| Formula | Symmetry | Theory | Electronic specific heat coefficient γ calculated with r2SCAN [mJ/(mol K²)] |
|---|---|---|---|
| ScZr | P4/mmm | r2SCAN with the coupling to phonons | 10.21 |